r²SCAN run on Ga4Al2P3As3 [P-4m2], +1.5% uniaxial strain along [100] finished: lattice constant c = 16.56 Å, density = 4.146 g/cm³, mean distance to the nearest neighbour = 2.400 Å, shortest distance from As to its first shell of neighbours = 2.437 Å, longest distance from As to its first shell of neighbours = 2.451 Å, mean transverse strain = -0.342 %
r²SCAN+rVV10 run on BiK₄La₃S₈ [R3̄m, No. 166] finished: quadrupole coupling size (Bi) = 45.5 MHz, highest NQR line (Bi) = 7.58 MHz
r²SCAN run on AuIn₈Mg₂ [P4/mmm, No. 123] (remark: elastically unstable) finished: elastic constant (C11) = 65.3 GPa, elastic constant (C12) = 39.5 GPa, elastic constant (C13) = 43.1 GPa, elastic constant (C33) = 61.1 GPa, elastic constant (C44) = -1.1 GPa, elastic constant (C66) = 9.0 GPa
r²SCAN+U run on FeNi₂O₆Ta [R3, No. 146], at 600 K finished: lattice thermal conductivity (a) = 4.0 W/(m K), lattice thermal conductivity (b) = 4.0 W/(m K), lattice thermal conductivity (c) = 4.0 W/(m K)
HSE06 with spin–orbit coupling run on YCuZnAs2 [P3m1], holes finished: highest power factor over relaxation time (300 K) = 5.1 ×10¹⁰ W/(m K² s), highest power factor over relaxation time (600 K) = 18 ×10¹⁰ W/(m K² s), highest power factor over relaxation time (900 K) = 37 ×10¹⁰ W/(m K² s)
HSE run on PtPd3Bi8 [R-3], (0001) surface, 7.8 Å film finished: calculated band gap = 0.00 eV
r²SCAN+rVV10 run on CaHI (calcium hydride iodide) [P4/nmm, No. 129] finished: mean phonon frequency (Ca) = 171 cm-1, mean phonon frequency (H) = 899 cm-1, mean phonon frequency (I) = 78 cm-1
HSE run on NaSm3Ti2Sb2O14 [C2/m] (remark: 4f levels left out) finished: calculated band gap = 4.05 eV
r²SCAN run on half-Heusler PdSnTi [F4̄3m, No. 216] finished: density = 7.72 g/cm³, energy above competing phases = -104 meV/atom, cohesive energy = 4.65 eV/atom
r²SCAN with HSE06 band edges run on AlIn₂N₃ [Cmc2₁, No. 36], interstitial In, in equilibrium with the phases into which the crystal would decompose (remark: further charges may be stable) finished: formation energy with Fermi level at valence band top (charge +1) = 4.57 eV
N12 run on LaRh₂Y [Pm, No. 6] finished: volume = 21.8 Å³/atom
r²SCAN0 run on Cu₂SSe₃SnZn [Cm, No. 8] finished: calculated smallest direct gap = 1.745 eV [observed: Cu2ZnSn(S0.25Se0.75)4 (alloy, kesterite, I-4): optical gap 1.1 eV (film, solar cell absorber, S/(S+Se) ratio by EDS, external quantum efficiency)]
MACE-MPA-0+D3(BJ) (machine-learned potential) run on BiSbSeTe2 [R-3m] finished: volume = 31.0 Å³/atom
r²SCAN run on YMnFeO4 [C2/m] finished: bulk modulus = 139 GPa
HISS run on Ni₄Pd₄Pt [I4/mmm, No. 139] finished: calculated band gap = 0.00 eV
r²SCAN run on Ge₂LaMnTi [I4̄m2, No. 119] finished: bulk modulus = 86 GPa
N12-SX run on CdMg₂Se₃(010) [Cc, No. 9], 6.3 Å film finished: calculated smallest direct gap = 3.289 eV
r²SCAN run on Fe2VGa [Fm-3m] finished: volume = 12.2 Å³/atom
r²SCAN run on Ag₆Ba₁₂Pt [R3̄, No. 148] finished: formation energy = -0.24 eV/atom
r²SCAN run on GaNiRhZn [Pmmm, No. 47] finished: electrons per atom (filled shells, Ga 4s) = 1.2, band centre from the Fermi level (filled shells, Ga 4s) = -7.73 eV, electrons per atom (filled shells, Ga 4p) = 2.5, band centre from the Fermi level (filled shells, Ga 4p) = -4.45 eV
r²SCAN with spin–orbit coupling run on Fe₄MoTi [F4̄3m, No. 216] finished: orbital moments (spins along a, Ti) = -0.007 μB, orbital moments (spins along a, Mo) = -0.035 μB, orbital moments (spins along a, Fe) = 0.034 μB
r²SCAN with HSE06 band edges run on PtAl2 on Si(110) (remark: this method failed its lab check) finished: electron barrier = 0.71 eV, hole barrier = 0.41 eV
r²SCAN with spin–orbit coupling run on RbS₂ [I4̄2d, No. 122] finished: valence spin splitting = 0.00 meV, conduction spin splitting = 0.00 meV
r²SCAN+rVV10 run on Ba₃Cu₂Sb₄ [C2/m, No. 12] finished: plasma frequency = 2.21 eV, rms Fermi velocity = 3.78 ×10⁵ m/s, resistivity times mean free path = 42.0 ×10⁻¹⁶ Ω m², lowest plasma frequency = 1.09 eV, highest plasma frequency = 3.32 eV, resistivity times mean free path along best axis = 19.8 ×10⁻¹⁶ Ω m²